Simulation summary

crystal	space group	theory	remark	energy of mixing from MgSe and CdSe in the F-43m structure [meV/atom]
MgCdSe2	P-4m2, No. 115	WC	doubtful: it includes the strain energy of another functional's geometry	2.121